NiSn [P6_3/mmc] / r2SCAN / formation energy -0.21 eV/atom; vs experiment: NiSn (phase not stated): formation enthalpy = -62.7 kJ/mol, or -0.325 eV/atom (298 K)
ordered AlAs0.8Sb0.2 [I-4m2] / rSCAN (remark: doubtful: it includes the strain energy of another functional's geometry) / formation energy -0.55 eV/atom
Cs6MgCl8 [Fm-3m] / r2SCAN+rVV10 / formation energy -2.27 eV/atom
Ti3Ta2MoB4 [Amm2] / r2SCAN / formation energy -0.71 eV/atom
IrSbTe [P2_13] / r2SCAN+rVV10 / formation energy -0.49 eV/atom
Ta3Mo8 [C2/m] / rev-vdW-DF2 (remark: doubtful: it includes the strain energy of another functional's geometry) / formation energy -0.14 eV/atom
ordered Hf0.25Zr0.75Mn2 [R3m] / r2SCAN / formation energy -0.14 eV/atom
Pd4Cu5Al [P-1] / r2SCAN / formation energy -0.31 eV/atom
Sn7S6Se [R-3] / mBEEF (remark: doubtful: it includes the strain energy of another functional's geometry) / formation energy -0.31 eV/atom
MgY2F8 [C2/m] / mBEEF (remark: doubtful: it includes the strain energy of another functional's geometry) / formation energy -4.26 eV/atom
MgAgP [P4/nmm] / RPA@r2SCAN / formation energy -0.35 eV/atom
Mg2ZrCu4Ge [P4/mmm] / PBEsol / formation energy -0.06 eV/atom
K6U5V2O23 [P2_1/c] / r2SCAN / formation energy -2.98 eV/atom
iron(II) telluride [Cmme] / r2SCAN+rVV10 / formation energy -0.10 eV/atom
La2CuGa [Pmm2] / rev-vdW-DF2 (remark: doubtful: it includes the strain energy of another functional's geometry) / formation energy -0.31 eV/atom
KB6 [Pm-3m] / r2SCAN / formation energy -0.08 eV/atom
Mg2Zn2NiO5 [R-3m] / r2SCAN+U / formation energy -2.10 eV/atom
Tl4MnBr6 [P4/mnc] / r2SCAN+U+rVV10 / formation energy -1.05 eV/atom
ScZrAg6 [Pmm2] / r2SCAN / formation energy -0.12 eV/atom
Ru2CuAl6 [P-3m1] / HSE06 / formation energy -0.33 eV/atom
Rb2LiCrBr6 [P-3m1] / r2SCAN+U+rVV10 / formation energy -1.58 eV/atom
RbCuScF6 [P312] / MS-B86bl / formation energy -2.78 eV/atom
CoCuPt8 [Cmmm] / PBEsol / formation energy -0.02 eV/atom
ordered Zr1.5Ti0.5TaGe2 [Amm2] / PBEsol / formation energy -0.75 eV/atom